DFT results

| formula | symmetry | theory | remark | result | measured |
|---|---|---|---|---|---|
| YZnTe₂ | Amm2, No. 38 | r2SCAN+rVV10 | - | energy above hull 109 meV/atom; cohesive energy 3.84 eV/atom; states at Fermi level 0.20 per eV per atom; unenhanced Sommerfeld coefficient 1.84 mJ/(mol K²); density 6.53 g/cm³; formation energy with spin-orbit coupling -1.073 eV/atom | - |
| SmAgPb | P6₃mc, No. 186 | r2SCAN meta-GGA | 4f levels left out | energy above hull 0.0 meV/atom; states at Fermi level 0.13 per eV per atom; unenhanced Sommerfeld coefficient 0.90 mJ/(mol K²); density 10.07 g/cm³; formation energy with spin-orbit coupling -0.568 eV/atom | - |
| ZrCo₂Si₂ | I4/mmm, No. 139 | r2SCAN meta-GGA | - | energy above hull 0.0 meV/atom; cohesive energy 5.64 eV/atom; states at Fermi level 0.41 per eV per atom; unenhanced Sommerfeld coefficient 4.90 mJ/(mol K²); density 6.63 g/cm³ | - |
| La₄IrGa₁₂ | Im3̄m, No. 229 | r2SCAN meta-GGA | - | energy above hull 99 meV/atom; cohesive energy 3.97 eV/atom; states at Fermi level 0.36 per eV per atom; unenhanced Sommerfeld coefficient 14.6 mJ/(mol K²); density 7.55 g/cm³; formation energy with spin-orbit coupling -0.625 eV/atom | - |
| La4PdIn | C2/c | r2SCAN meta-GGA | - | energy above hull 61 meV/atom; cohesive energy 4.18 eV/atom; states at Fermi level 0.87 per eV per atom; unenhanced Sommerfeld coefficient 12.36 mJ/(mol K²); density 6.91 g/cm³ | - |
| RhPt₁₂Zn₃ | P4/mmm, No. 123 | r2SCAN meta-GGA | - | energy above hull 0.0 meV/atom; cohesive energy 5.16 eV/atom; states at Fermi level 0.83 per eV per atom; unenhanced Sommerfeld coefficient 31.2 mJ/(mol K²); density 18.49 g/cm³; formation energy with spin-orbit coupling -0.269 eV/atom | - |
| ScMg2Sb | P4/mmm | r2SCAN meta-GGA | - | energy above hull 148 meV/atom; cohesive energy 2.91 eV/atom; states at Fermi level 0.52 per eV per atom; unenhanced Sommerfeld coefficient 4.88 mJ/(mol K²); density 4.12 g/cm³; formation energy with spin-orbit coupling -0.411 eV/atom | - |
| Ba₃Au₂Zn₄ | C2/m, No. 12 | r2SCAN meta-GGA | - | energy above hull 31 meV/atom; cohesive energy 2.55 eV/atom; states at Fermi level 0.60 per eV per atom; unenhanced Sommerfeld coefficient 12.69 mJ/(mol K²); density 7.04 g/cm³; formation energy with spin-orbit coupling -0.466 eV/atom | - |
| TiMo | Pmmn, No. 59 | r2SCAN meta-GGA | - | energy above hull 30 meV/atom; cohesive energy 5.25 eV/atom; states at Fermi level 0.94 per eV per atom; unenhanced Sommerfeld coefficient 4.42 mJ/(mol K²); density 7.42 g/cm³ | - |
| YRh₄In₃ | R3̄m, No. 166 | r2SCAN meta-GGA | - | energy above hull 12 meV/atom; cohesive energy 4.81 eV/atom; states at Fermi level 0.43 per eV per atom; unenhanced Sommerfeld coefficient 8.00 mJ/(mol K²); density 10.2 g/cm³ | - |
| epsilon-titanium hydride (TiH2) | I4/mmm, No. 139 | r2SCAN meta-GGA | - | energy above hull 0.0 meV/atom; cohesive energy 3.66 eV/atom; states at Fermi level 0.29 per eV per atom; unenhanced Sommerfeld coefficient 2.01 mJ/(mol K²); density 3.89 g/cm³ | density = 3.9 g/cm³ (tetragonal); TiH2 (phase not stated): cohesive energy = 3.59 eV per atom, Sommerfeld coefficient = 4.5 mJ/(mol K²) |
| BaPdSn₂Ge | I4mm, No. 107 | r2SCAN meta-GGA | - | energy above hull 2 meV/atom; cohesive energy 3.95 eV/atom; states at Fermi level 0.32 per eV per atom; unenhanced Sommerfeld coefficient 3.80 mJ/(mol K²); density 7.28 g/cm³; formation energy with spin-orbit coupling -0.641 eV/atom | - |
| Y3RuRh2 | Cmmm | r2SCAN meta-GGA | - | energy above hull 0.0 meV/atom; cohesive energy 5.63 eV/atom; states at Fermi level 0.35 per eV per atom; unenhanced Sommerfeld coefficient 4.98 mJ/(mol K²); density 8.03 g/cm³ | - |
| Ru2GaSb | Fm-3m | r2SCAN meta-GGA | - | energy above hull 97 meV/atom; cohesive energy 4.67 eV/atom; states at Fermi level 0.14 per eV per atom; unenhanced Sommerfeld coefficient 1.32 mJ/(mol K²); density 10.84 g/cm³; formation energy with spin-orbit coupling -0.169 eV/atom | - |
| Cr₅S₈ | C2/m, No. 12 | r2SCAN meta-GGA | - | energy above hull 29 meV/atom; cohesive energy 4.13 eV/atom; states at Fermi level 0.20 per eV per atom; unenhanced Sommerfeld coefficient 6.1 mJ/(mol K²); density 3.80 g/cm³ | - |
| Hf₄Mn₃Rh | P2/m, No. 10 | r2SCAN meta-GGA | - | energy above hull 103 meV/atom; cohesive energy 5.32 eV/atom; states at Fermi level 0.76 per eV per atom; unenhanced Sommerfeld coefficient 14.40 mJ/(mol K²); density 11.6 g/cm³; formation energy with spin-orbit coupling -0.253 eV/atom | - |
| Sc₆CoIn₂ | P6̄2m, No. 189 | r2SCAN meta-GGA | - | energy above hull 32 meV/atom; cohesive energy 4.11 eV/atom; states at Fermi level 0.55 per eV per atom; unenhanced Sommerfeld coefficient 11.61 mJ/(mol K²); density 4.65 g/cm³ | - |
| ZrW₄Mo₅ | P4/mmm, No. 123 | r2SCAN meta-GGA | - | energy above hull 31 meV/atom; cohesive energy 6.59 eV/atom; states at Fermi level 0.45 per eV per atom; unenhanced Sommerfeld coefficient 10.5 mJ/(mol K²); density 13.32 g/cm³; formation energy with spin-orbit coupling -0.005 eV/atom | - |
| CrPd₁₅Zn₄ | P4/mmm, No. 123 | r2SCAN meta-GGA | - | energy above hull 35 meV/atom; cohesive energy 3.83 eV/atom; states at Fermi level 1.03 per eV per atom; unenhanced Sommerfeld coefficient 48.6 mJ/(mol K²); density 10.89 g/cm³ | - |
| Ba₂AgZn₃ | Cm, No. 8 | r2SCAN meta-GGA | - | energy above hull 41 meV/atom; cohesive energy 2.10 eV/atom; states at Fermi level 0.76 per eV per atom; unenhanced Sommerfeld coefficient 10.74 mJ/(mol K²); density 6.07 g/cm³ | - |
| Y₂Zn₇Ga | P4̄m2, No. 115 | r2SCAN meta-GGA | - | energy above hull 30 meV/atom; cohesive energy 2.54 eV/atom; states at Fermi level 0.45 per eV per atom; unenhanced Sommerfeld coefficient 10.7 mJ/(mol K²); density 6.61 g/cm³ | - |
| Ir₃Pt | R3̄m, No. 166 | r2SCAN meta-GGA | - | energy above hull 35 meV/atom; cohesive energy 6.73 eV/atom; states at Fermi level 1.04 per eV per atom; unenhanced Sommerfeld coefficient 9.76 mJ/(mol K²); density 22.13 g/cm³; formation energy with spin-orbit coupling 0.037 eV/atom | - |
| Sc₅Mg₂RhPt₂ | P4/mbm, No. 127 | r2SCAN meta-GGA | - | energy above hull 62 meV/atom; cohesive energy 4.82 eV/atom; states at Fermi level 0.69 per eV per atom; unenhanced Sommerfeld coefficient 16.3 mJ/(mol K²); density 6.16 g/cm³; formation energy with spin-orbit coupling -0.773 eV/atom | - |
| CoNi₄ | I4/m, No. 87 | r2SCAN meta-GGA | - | energy above hull 18 meV/atom; cohesive energy 4.66 eV/atom; states at Fermi level 1.21 per eV per atom; unenhanced Sommerfeld coefficient 14.25 mJ/(mol K²); density 9.25 g/cm³ | - |
| thorium sesquicarbide (Th2C3) | I4̄3d, No. 220 | r2SCAN meta-GGA | - | energy above hull 22 meV/atom; cohesive energy 7.32 eV/atom; states at Fermi level 0.37 per eV per atom; unenhanced Sommerfeld coefficient 4.35 mJ/(mol K²); density 10.56 g/cm³; formation energy with spin-orbit coupling -0.383 eV/atom | - |
| TaW₅ | Cmmm, No. 65 | r2SCAN meta-GGA | - | energy above hull 0.0 meV/atom; cohesive energy 8.04 eV/atom; states at Fermi level 0.34 per eV per atom; unenhanced Sommerfeld coefficient 4.86 mJ/(mol K²); density 18.81 g/cm³; formation energy with spin-orbit coupling -0.076 eV/atom | - |
| SrLaPt₂ | P2₁/m, No. 11 | r2SCAN meta-GGA | - | energy above hull 0.0 meV/atom; cohesive energy 5.38 eV/atom; states at Fermi level 0.48 per eV per atom; unenhanced Sommerfeld coefficient 4.52 mJ/(mol K²); density 9.87 g/cm³; formation energy with spin-orbit coupling -1.054 eV/atom | - |
| Ag14SnGe | Amm2 | r2SCAN meta-GGA | - | energy above hull 51 meV/atom; cohesive energy 2.91 eV/atom; states at Fermi level 0.26 per eV per atom; unenhanced Sommerfeld coefficient 9.8 mJ/(mol K²); density 9.95 g/cm³; formation energy with spin-orbit coupling 0.052 eV/atom | - |
| ThPd₂Si₂ | I4/mmm, No. 139 | r2SCAN meta-GGA | - | energy above hull 0.0 meV/atom; cohesive energy 5.66 eV/atom; states at Fermi level 0.42 per eV per atom; unenhanced Sommerfeld coefficient 5.00 mJ/(mol K²); density 9.32 g/cm³; formation energy with spin-orbit coupling -0.964 eV/atom | - |
| Ni2Rh3O8 | C2/m | r2SCAN+U | - | energy above hull 124 meV/atom; states at Fermi level 0.40 per eV per atom; unenhanced Sommerfeld coefficient 12.3 mJ/(mol K²); density 6.51 g/cm³ | - |
| EuAu₂Si₂ | I4/mmm, No. 139 | r2SCAN meta-GGA | - | energy above hull 0.0 meV/atom; cohesive energy 4.26 eV/atom; states at Fermi level 0.47 per eV per atom; unenhanced Sommerfeld coefficient 5.55 mJ/(mol K²); density 10.41 g/cm³; formation energy with spin-orbit coupling -0.607 eV/atom | - |
| Sr₂Sn₂As₂P | C2/m, No. 12 | r2SCAN+rVV10 | - | energy above hull 63 meV/atom; cohesive energy 3.72 eV/atom; states at Fermi level 0.20 per eV per atom; unenhanced Sommerfeld coefficient 3.22 mJ/(mol K²); density 4.87 g/cm³; formation energy with spin-orbit coupling -0.793 eV/atom | - |